According to r2SCAN meta-GGA, ordered Ta0.5Nb0.5Mn (No. 225) has an absorptive part of the interband relative permittivity at 3 eV of 28 and an absorptive part of the interband relative permittivity at 5 eV of 18.
According to r2SCAN meta-GGA, Pd5 Sb2 (No. 12) has an absorptive part of the interband relative permittivity at 0.5 eV of 56, an absorptive part of the interband relative permittivity at 0.75 eV of 49, an absorptive part of the interband relative permittivity at 1 eV of 33, an absorptive part of the interband relative permittivity at 1.25 eV of 23, an absorptive part of the interband relative permittivity at 1.5 eV of 18 and an absorptive part of the interband relative permittivity at 2 eV of 15.
At the r2SCAN meta-GGA level, Cu1 Ni9 V2 (No. 123) shows an absorptive part of the interband relative permittivity at 3 eV of 17 and an absorptive part of the interband relative permittivity at 5 eV of 5.9.
At the r2SCAN meta-GGA level, Co5Si (P4/mmm) shows an absorptive part of the interband relative permittivity at 0.5 eV of 58, an absorptive part of the interband relative permittivity at 0.75 eV of 54, an absorptive part of the interband relative permittivity at 1 eV of 36, an absorptive part of the interband relative permittivity at 1.25 eV of 30, an absorptive part of the interband relative permittivity at 1.5 eV of 28 and an absorptive part of the interband relative permittivity at 2 eV of 20.
At the r2SCAN meta-GGA level, As3 Mo2 (No. 12) shows an absorptive part of the interband relative permittivity at 0.5 eV of 40, an absorptive part of the interband relative permittivity at 0.75 eV of 32, an absorptive part of the interband relative permittivity at 1 eV of 21, an absorptive part of the interband relative permittivity at 1.25 eV of 21, an absorptive part of the interband relative permittivity at 1.5 eV of 20 and an absorptive part of the interband relative permittivity at 2 eV of 15.
According to r²SCAN+rVV10, Ba3Ag2Zn2Sb4 (P-3m1) has an absorptive part of the interband relative permittivity at 3 eV of 12 and an absorptive part of the interband relative permittivity at 5 eV of 8.1.
According to r2SCAN meta-GGA, Ba2 Ga4 Mg1 Sn3 (No. 115) has an absorptive part of the interband relative permittivity at 3 eV of 17 and an absorptive part of the interband relative permittivity at 5 eV of 4.9.
At the r2SCAN meta-GGA level, Pd9 Ta2 Te1 (No. 123) shows an absorptive part of the interband relative permittivity at 0.5 eV of 49, an absorptive part of the interband relative permittivity at 0.75 eV of 29, an absorptive part of the interband relative permittivity at 1 eV of 25, an absorptive part of the interband relative permittivity at 1.25 eV of 28, an absorptive part of the interband relative permittivity at 1.5 eV of 36 and an absorptive part of the interband relative permittivity at 2 eV of 30.
At the r2SCAN meta-GGA level, Nb1 V6 W5 (No. 71) shows an absorptive part of the interband relative permittivity at 0.5 eV of 37, an absorptive part of the interband relative permittivity at 0.75 eV of 21, an absorptive part of the interband relative permittivity at 1 eV of 22, an absorptive part of the interband relative permittivity at 1.25 eV of 22, an absorptive part of the interband relative permittivity at 1.5 eV of 23 and an absorptive part of the interband relative permittivity at 2 eV of 25.
At the r2SCAN meta-GGA level, ScNi2In2 (P-3m1) shows an absorptive part of the interband relative permittivity at 0.5 eV of 27, an absorptive part of the interband relative permittivity at 0.75 eV of 13, an absorptive part of the interband relative permittivity at 1 eV of 12, an absorptive part of the interband relative permittivity at 1.25 eV of 17, an absorptive part of the interband relative permittivity at 1.5 eV of 18 and an absorptive part of the interband relative permittivity at 2 eV of 18.
At the r2SCAN meta-GGA level, Ga1 Rh1 Ru1 Sc1 (No. 216) shows an absorptive part of the interband relative permittivity at 3 eV of 12 and an absorptive part of the interband relative permittivity at 5 eV of 13.
According to r2SCAN meta-GGA, Ho3Ir2Ge3 (Cmcm) has an absorptive part of the interband relative permittivity at 3 eV of 14 and an absorptive part of the interband relative permittivity at 5 eV of 9.2.
According to r2SCAN meta-GGA, Si1 W2 (No. 70) has an absorptive part of the interband relative permittivity at 3 eV of 18 and an absorptive part of the interband relative permittivity at 5 eV of 11.
At the r2SCAN meta-GGA level, BaYAu (P4/nmm) shows an absorptive part of the interband relative permittivity at 3 eV of 6.6 and an absorptive part of the interband relative permittivity at 5 eV of 6.0.
At the r2SCAN meta-GGA level, C2 Cr2 La1 (No. 70) shows an absorptive part of the interband relative permittivity at 3 eV of 12 and an absorptive part of the interband relative permittivity at 5 eV of 9.8.
At the r2SCAN meta-GGA level, Er5 Tl3 (No. 193) shows an absorptive part of the interband relative permittivity at 3 eV of 8.6 and an absorptive part of the interband relative permittivity at 5 eV of 10.
At the r²SCAN+rVV10 level, As3 La8 P1 Se4 (No. 166) shows an absorptive part of the interband relative permittivity at 3 eV of 5.0 and an absorptive part of the interband relative permittivity at 5 eV of 7.9.
At the r2SCAN meta-GGA level, Al7 Au2 Ca3 (No. 166) shows an absorptive part of the interband relative permittivity at 3 eV of 14 and an absorptive part of the interband relative permittivity at 5 eV of 4.7.
At the r2SCAN meta-GGA level, BaCu2Zn (Pmmn) shows an absorptive part of the interband relative permittivity at 0.5 eV of 56, an absorptive part of the interband relative permittivity at 0.75 eV of 38, an absorptive part of the interband relative permittivity at 1 eV of 29, an absorptive part of the interband relative permittivity at 1.25 eV of 20, an absorptive part of the interband relative permittivity at 1.5 eV of 16 and an absorptive part of the interband relative permittivity at 2 eV of 11.
At the r2SCAN meta-GGA level, Gd3 Zn11 (No. 71) shows an absorptive part of the interband relative permittivity at 3 eV of 12 and an absorptive part of the interband relative permittivity at 5 eV of 7.5.
According to r2SCAN meta-GGA, Al1 Ga4 Hf1 (No. 11) has an absorptive part of the interband relative permittivity at 0.5 eV of 108, an absorptive part of the interband relative permittivity at 0.75 eV of 67, an absorptive part of the interband relative permittivity at 1 eV of 56, an absorptive part of the interband relative permittivity at 1.25 eV of 50, an absorptive part of the interband relative permittivity at 1.5 eV of 46 and an absorptive part of the interband relative permittivity at 2 eV of 42.
According to r²SCAN+rVV10, In1 Sb1 Sn1 (No. 186) has an absorptive part of the interband relative permittivity at 3 eV of 14 and an absorptive part of the interband relative permittivity at 5 eV of 4.0.
According to r2SCAN meta-GGA, Cu1 Ru2 Zr3 (No. 123) has an absorptive part of the interband relative permittivity at 3 eV of 13 and an absorptive part of the interband relative permittivity at 5 eV of 14.
According to r2SCAN meta-GGA, MgPdAuSn (F-43m) has an absorptive part of the interband relative permittivity at 3 eV of 11 and an absorptive part of the interband relative permittivity at 5 eV of 5.6.